Computed values

compound & space group & functional & result \\
\hline
intermetallic ScZrPtGa & Amm2 & r2SCAN & unit cell volume 152.3 Å³; number of atoms in the cell 8; volume per atom 19.04 Å³ \\
iridium germanide (IrGe₄) & P3₁21 & PBEsol & unit cell volume (Z = 3) 259.4 Å³; volume per atom 17.29 Å³ \\
InGaSb2 & Pmn21 & PBEsol & unit cell volume 251.2 Å³; number of formula units Z 2 \\
YCuTe2 & C2/m & r2SCAN & unit cell volume (16 atoms) 446.6 Å³ \\